Q: What does r²SCAN give for AgCuSb (I4/mmm)?
A: The free-carrier plasma frequency is 5.86 eV, the root-mean-square Fermi velocity is 8.04 ×10⁵ m/s, the ρ0λ product is 12.5 ×10⁻¹⁶ Ω m², the minimum plasma frequency is 5.04 eV, the max. plasma freq. is 6.23 eV and the ρλ product along the best axis is 11.5 ×10⁻¹⁶ Ω m².

Q: What does r²SCAN give for AgAu4BaIn2 (R-3m)?
A: The free-carrier plasma frequency is 5.14 eV, the root-mean-square Fermi velocity is 7.28 ×10⁵ m/s, the ρ0λ product is 15.4 ×10⁻¹⁶ Ω m², the minimum plasma frequency is 2.19 eV, the max. plasma freq. is 6.10 eV and the ρλ product along the best axis is 11.3 ×10⁻¹⁶ Ω m².

Q: What does r²SCAN give for ScHfFe2 (P4/mmm)?
A: The free-carrier plasma frequency is 3.27 eV, the root-mean-square Fermi velocity is 2.99 ×10⁵ m/s, the ρ0λ product is 14.8 ×10⁻¹⁶ Ω m², the minimum plasma frequency is 3.13 eV, the max. plasma freq. is 3.54 eV and the ρλ product along the best axis is 12.2 ×10⁻¹⁶ Ω m².

Task: estimate the r²SCAN result for CaGe2NiZn (I-4m2).
Answer: free-carrier plasma frequency 4.93 eV, root-mean-square Fermi velocity 6.40 ×10⁵ m/s, ρ0λ product 13.4 ×10⁻¹⁶ Ω m², minimum plasma frequency 4.75 eV, max. plasma freq. 5.27 eV and ρλ product along the best axis 11.3 ×10⁻¹⁶ Ω m²

Task: estimate the r²SCAN result for Al4Au3PtY2 (P-4m2).
Answer: free-carrier plasma frequency 5.16 eV, root-mean-square Fermi velocity 6.70 ×10⁵ m/s, ρ0λ product 12.8 ×10⁻¹⁶ Ω m², minimum plasma frequency 3.87 eV, max. plasma freq. 5.70 eV and ρλ product along the best axis 10.5 ×10⁻¹⁶ Ω m²

Task: estimate the r²SCAN result for La11Pt4In9 (Cmmm).
Answer: free-carrier plasma frequency 2.27 eV, root-mean-square Fermi velocity 3.00 ×10⁵ m/s, ρ0λ product 32.9 ×10⁻¹⁶ Ω m², minimum plasma frequency 1.40 eV, max. plasma freq. 3.24 eV and ρλ product along the best axis 16.6 ×10⁻¹⁶ Ω m²

Q: What does r²SCAN give for Au5La2Sn3 (C2/c)?
A: The free-carrier plasma frequency is 3.37 eV, the root-mean-square Fermi velocity is 4.79 ×10⁵ m/s, the ρ0λ product is 22.4 ×10⁻¹⁶ Ω m², the minimum plasma frequency is 3.29 eV, the max. plasma freq. is 3.47 eV and the ρλ product along the best axis is 21.2 ×10⁻¹⁶ Ω m².

Task: estimate the r²SCAN result for Au3Ge2La (C2/m).
Answer: free-carrier plasma frequency 3.47 eV, root-mean-square Fermi velocity 5.90 ×10⁵ m/s, ρ0λ product 25.5 ×10⁻¹⁶ Ω m², minimum plasma frequency 2.30 eV, max. plasma freq. 4.58 eV and ρλ product along the best axis 15.1 ×10⁻¹⁶ Ω m²

Q: What does r²SCAN give for CuPd7Sb2 (I4/mmm)?
A: The free-carrier plasma frequency is 5.05 eV, the root-mean-square Fermi velocity is 6.86 ×10⁵ m/s, the ρ0λ product is 14.4 ×10⁻¹⁶ Ω m², the minimum plasma frequency is 4.65 eV, the max. plasma freq. is 5.75 eV and the ρλ product along the best axis is 11.6 ×10⁻¹⁶ Ω m².

Q: What does r²SCAN give for NiPtV (Pmmn)?
A: The free-carrier plasma frequency is 4.91 eV, the root-mean-square Fermi velocity is 4.14 ×10⁵ m/s, the ρ0λ product is 8.84 ×10⁻¹⁶ Ω m², the minimum plasma frequency is 1.94 eV, the max. plasma freq. is 6.70 eV and the ρλ product along the best axis is 4.90 ×10⁻¹⁶ Ω m².

Task: estimate the r²SCAN result for FPRhSr (P4/nmm).
Answer: free-carrier plasma frequency 3.46 eV, root-mean-square Fermi velocity 5.17 ×10⁵ m/s, ρ0λ product 22.1 ×10⁻¹⁶ Ω m², minimum plasma frequency 0.12 eV, max. plasma freq. 4.23 eV and ρλ product along the best axis 14.7 ×10⁻¹⁶ Ω m²

Q: What does r2SCAN+U give for CoCrO6Pt (C2/c)?
A: The free-carrier plasma frequency is 1.23 eV, the root-mean-square Fermi velocity is 1.69 ×10⁵ m/s, the ρ0λ product is 58.1 ×10⁻¹⁶ Ω m², the minimum plasma frequency is 0.92 eV, the max. plasma freq. is 1.55 eV and the ρλ product along the best axis is 37.7 ×10⁻¹⁶ Ω m².

Task: estimate the r²SCAN result for B6MoTa2 (P6/mmm).
Answer: free-carrier plasma frequency 5.94 eV, root-mean-square Fermi velocity 6.23 ×10⁵ m/s, ρ0λ product 9.26 ×10⁻¹⁶ Ω m², minimum plasma frequency 5.73 eV, max. plasma freq. 6.04 eV and ρλ product along the best axis 9.00 ×10⁻¹⁶ Ω m²

Q: What does r²SCAN give for AuPd9Te2 (P4/mmm)?
A: The free-carrier plasma frequency is 2.55 eV, the root-mean-square Fermi velocity is 2.50 ×10⁵ m/s, the ρ0λ product is 22.4 ×10⁻¹⁶ Ω m², the minimum plasma frequency is 1.95 eV, the max. plasma freq. is 2.80 eV and the ρλ product along the best axis is 18.8 ×10⁻¹⁶ Ω m².

Q: What does r²SCAN give for AgCIrLa2 (P4/mmm)?
A: The free-carrier plasma frequency is 3.98 eV, the root-mean-square Fermi velocity is 6.20 ×10⁵ m/s, the ρ0λ product is 19.8 ×10⁻¹⁶ Ω m², the minimum plasma frequency is 3.74 eV, the max. plasma freq. is 4.44 eV and the ρλ product along the best axis is 17.5 ×10⁻¹⁶ Ω m².

Task: estimate the r²SCAN result for Nb2PdRh9 (P4/mmm).
Answer: free-carrier plasma frequency 4.98 eV, root-mean-square Fermi velocity 4.18 ×10⁵ m/s, ρ0λ product 9.09 ×10⁻¹⁶ Ω m², minimum plasma frequency 4.08 eV, max. plasma freq. 5.37 eV and ρλ product along the best axis 7.87 ×10⁻¹⁶ Ω m²

Task: estimate the r²SCAN result for Li2Mg6Pd (P-3m1).
Answer: free-carrier plasma frequency 6.15 eV, root-mean-square Fermi velocity 9.54 ×10⁵ m/s, ρ0λ product 12.9 ×10⁻¹⁶ Ω m², minimum plasma frequency 5.56 eV, max. plasma freq. 6.42 eV and ρλ product along the best axis 11.9 ×10⁻¹⁶ Ω m²

Task: estimate the r²SCAN result for Ir5PSc (P4/mmm).
Answer: free-carrier plasma frequency 5.01 eV, root-mean-square Fermi velocity 4.62 ×10⁵ m/s, ρ0λ product 10.1 ×10⁻¹⁶ Ω m², minimum plasma frequency 4.65 eV, max. plasma freq. 5.18 eV and ρλ product along the best axis 10.1 ×10⁻¹⁶ Ω m²

Task: estimate the r²SCAN result for Ca3Ga4Pd2 (C2/m).
Answer: free-carrier plasma frequency 3.31 eV, root-mean-square Fermi velocity 4.38 ×10⁵ m/s, ρ0λ product 20.9 ×10⁻¹⁶ Ω m², minimum plasma frequency 2.67 eV, max. plasma freq. 4.00 eV and ρλ product along the best axis 15.1 ×10⁻¹⁶ Ω m²

Q: What does r²SCAN give for ZnGaAl6 (P4/mmm)?
A: The free-carrier plasma frequency is 11.09 eV, the root-mean-square Fermi velocity is 15.1 ×10⁵ m/s, the ρ0λ product is 6.29 ×10⁻¹⁶ Ω m², the minimum plasma frequency is 10.94 eV, the max. plasma freq. is 11.17 eV and the ρλ product along the best axis is 6.18 ×10⁻¹⁶ Ω m².

Q: What does r²SCAN give for HfNb4Sb4 (I4/m)?
A: The free-carrier plasma frequency is 2.67 eV, the root-mean-square Fermi velocity is 3.67 ×10⁵ m/s, the ρ0λ product is 26.9 ×10⁻¹⁶ Ω m², the minimum plasma frequency is 2.09 eV, the max. plasma freq. is 3.55 eV and the ρλ product along the best axis is 16.3 ×10⁻¹⁶ Ω m².

Q: What does r²SCAN give for Pd3Bi (I4/mmm)?
A: The free-carrier plasma frequency is 4.80 eV, the root-mean-square Fermi velocity is 6.71 ×10⁵ m/s, the ρ0λ product is 15.2 ×10⁻¹⁶ Ω m², the minimum plasma frequency is 4.25 eV, the max. plasma freq. is 5.74 eV and the ρλ product along the best axis is 11.3 ×10⁻¹⁶ Ω m².

Q: What does r²SCAN give for Mg3Pd2Sn3 (Cmcm)?
A: The free-carrier plasma frequency is 4.67 eV, the root-mean-square Fermi velocity is 6.36 ×10⁵ m/s, the ρ0λ product is 15.8 ×10⁻¹⁶ Ω m², the minimum plasma frequency is 3.46 eV, the max. plasma freq. is 5.40 eV and the ρλ product along the best axis is 11.8 ×10⁻¹⁶ Ω m².

Q: What does r²SCAN give for Ga5PtSc6 (Cmmm)?
A: The free-carrier plasma frequency is 2.77 eV, the root-mean-square Fermi velocity is 3.53 ×10⁵ m/s, the ρ0λ product is 26.1 ×10⁻¹⁶ Ω m², the minimum plasma frequency is 2.35 eV, the max. plasma freq. is 3.15 eV and the ρλ product along the best axis is 17.8 ×10⁻¹⁶ Ω m².

Task: estimate the r²SCAN result for CaInIrSn (Cmc2_1).
Answer: free-carrier plasma frequency 4.46 eV, root-mean-square Fermi velocity 6.53 ×10⁵ m/s, ρ0λ product 16.6 ×10⁻¹⁶ Ω m², minimum plasma frequency 3.27 eV, max. plasma freq. 5.04 eV and ρλ product along the best axis 13.2 ×10⁻¹⁶ Ω m²

Task: estimate the r²SCAN result for Al5Ir3La (Pnma).
Answer: free-carrier plasma frequency 3.13 eV, root-mean-square Fermi velocity 3.94 ×10⁵ m/s, ρ0λ product 21.1 ×10⁻¹⁶ Ω m², minimum plasma frequency 1.97 eV, max. plasma freq. 4.64 eV and ρλ product along the best axis 9.87 ×10⁻¹⁶ Ω m²

Q: What does r2SCAN+rVV10 give for Bi3Ca3Pt2 (Cmcm)?
A: The free-carrier plasma frequency is 2.55 eV, the root-mean-square Fermi velocity is 4.61 ×10⁵ m/s, the ρ0λ product is 36.6 ×10⁻¹⁶ Ω m², the minimum plasma frequency is 2.03 eV, the max. plasma freq. is 3.08 eV and the ρλ product along the best axis is 26.3 ×10⁻¹⁶ Ω m².

Q: What does r²SCAN give for Ga3Ru4Ta (I4/mmm)?
A: The free-carrier plasma frequency is 4.72 eV, the root-mean-square Fermi velocity is 5.19 ×10⁵ m/s, the ρ0λ product is 12.2 ×10⁻¹⁶ Ω m², the minimum plasma frequency is 4.28 eV, the max. plasma freq. is 4.93 eV and the ρλ product along the best axis is 11.8 ×10⁻¹⁶ Ω m².

Task: estimate the r²SCAN result for V7S8 (P-1).
Answer: free-carrier plasma frequency 0.24 eV, root-mean-square Fermi velocity 0.95 ×10⁵ m/s, ρ0λ product 924 ×10⁻¹⁶ Ω m², minimum plasma frequency 0.21 eV, max. plasma freq. 0.27 eV and ρλ product along the best axis 810 ×10⁻¹⁶ Ω m²

Task: estimate the r²SCAN result for Pd2RhY5 (Pbam).
Answer: free-carrier plasma frequency 2.52 eV, root-mean-square Fermi velocity 2.87 ×10⁵ m/s, ρ0λ product 24.1 ×10⁻¹⁶ Ω m², minimum plasma frequency 1.97 eV, max. plasma freq. 3.30 eV and ρλ product along the best axis 15.0 ×10⁻¹⁶ Ω m²

Q: What does r²SCAN give for BaMg2Ga3 (Cmcm)?
A: The free-carrier plasma frequency is 3.24 eV, the root-mean-square Fermi velocity is 5.07 ×10⁵ m/s, the ρ0λ product is 26.2 ×10⁻¹⁶ Ω m², the minimum plasma frequency is 2.65 eV, the max. plasma freq. is 3.90 eV and the ρλ product along the best axis is 19.8 ×10⁻¹⁶ Ω m².

Q: What does r2SCAN+rVV10 give for AuCsTe3Y (Cmcm)?
A: The free-carrier plasma frequency is 2.03 eV, the root-mean-square Fermi velocity is 3.73 ×10⁵ m/s, the ρ0λ product is 50.4 ×10⁻¹⁶ Ω m², the minimum plasma frequency is 0.30 eV, the max. plasma freq. is 2.57 eV and the ρλ product along the best axis is 28.4 ×10⁻¹⁶ Ω m².